Simulation summary

PdAuGa in P-62m | r2SCAN | bulk modulus 148 GPa
Pt5SeS4 in P42/m, temperature: 300 | r2SCAN | κ$_{ph}$ ∥ c (300 K, BTE, r2SCAN) 44.74 W/m·K